{"compound": "Ag2SeO3", "space_group": "P21/c", "method": "r²SCAN", "Se–O nearest-neighbor distance [Å]": 1.71, "Ag–O nearest-neighbor distance [Å]": 2.31}
{"compound": "Rb2HgI2F2", "space_group": "I4/mmm, #139", "method": "r²SCAN+rVV10", "Hg–F nearest-neighbor distance [Å]": 2.46, "Hg–I nearest-neighbor distance [Å]": 2.78, "Rb–F nearest-neighbor distance [Å]": 2.99}
{"compound": "GaVO4", "space_group": "Pnc2, #30", "method": "r²SCAN", "V–O nearest-neighbor distance [Å]": 1.71, "Ga–O nearest-neighbor distance [Å]": 1.95}
{"compound": "Y4ZrCu5", "space_group": "P4/mmm, #123", "method": "r²SCAN", "Zr–Cu nearest-neighbor distance [Å]": 2.80, "Y–Cu nearest-neighbor distance [Å]": 2.98}